| formula | symmetry | theory | remark | energy relative to the I4/mmm order [meV/atom] |
|---|---|---|---|---|
| Zr4PtIn2Ga | I4mm | r2SCAN+SOC | doubtful: it includes the strain energy of another functional's geometry | -0.504 |
| Ta-V-Fe compound Ta6VFe | Pmmm | optPBE-vdW | doubtful: it includes the strain energy of another functional's geometry | -12.00 |